Calculated properties

[PET-OMAD-S (machine-learned potential)] Li6SiWTe8 [P-42m]: volume of the conventional unit cell (16 atoms) = 559.9 Å³
[HSE06] Cu2MnGaTe4 [I-42m]: volume of the conventional unit cell = 451.7 Å³, number of formula units Z = 2
[r2SCAN+rVV10] CrSI [Pmmn]: volume of the conventional unit cell = 153.7 Å³, number of atoms in the cell = 6
[HSE06] BaCaIrAgN [Imma, #74]: volume of the conventional unit cell = 451.1 Å³, number of atoms in the cell = 20, volume per atom = 22.56 Å³